Simulation summary

| compound | space group | method | remark | total spin moment [μB per formula unit] |
|---|---|---|---|---|
| FeMgMo<sub>2</sub>O<sub>8</sub> | P2, monoclinic | r2SCAN+U | - | 0.00 |
| Al<sub>3</sub>U | Pm-3m, cubic | HSEsol | in its own antiferromagnetic order | 0.00 |
| As<sub>2</sub>LaU | P4/mmm, tetragonal | HISS | doubtful: the cells may be in different spin or electronic states, so their differences needn't come from the stated change; another spin order may be lower | 2.04 |
| AlFeY | Imma, orthorhombic | r2SCAN meta-GGA | the magnetic order is undecided | 0.00 |
| FeHfPb | P-62m, hexagonal | MS2 | another spin order may be lower | 0.98 |
| CsCaYF6 | F-43m | r2SCAN meta-GGA | - | 0.00 |
| LiVF3 | R-3 | r2SCANh | - | 0.00 |
| AlBeNa<sub>3</sub>O<sub>8</sub>Si<sub>2</sub> | P2<sub>1</sub>2<sub>1</sub>2, orthorhombic | r2SCAN meta-GGA | - | 0.00 |